{"compound": "Ti₃Ga₇", "space_group": "C2/m, no. 12", "method": "DFT-r2SCAN", "nearest neighbours (Ga–Ga) [Å]": 2.65, "nearest neighbours (Ti–Ga) [Å]": 2.68}
{"compound": "Ba₆RhPt₂Au", "space_group": "R3, no. 146", "method": "DFT-r2SCAN", "nearest neighbours (Ba–Rh) [Å]": 3.07, "nearest neighbours (Ba–Pt) [Å]": 3.16, "nearest neighbours (Ba–Au) [Å]": 3.31}
{"compound": "ScSe₂", "space_group": "P-1, no. 2", "method": "r2SCAN+rVV10", "nearest neighbours (Se–Se) [Å]": 2.49, "nearest neighbours (Sc–Se) [Å]": 2.60}
{"compound": "HfV₂", "space_group": "P6₃/mmc, no. 194", "method": "DFT-r2SCAN", "nearest neighbours (V–V) [Å]": 2.58, "nearest neighbours (Hf–V) [Å]": 2.97}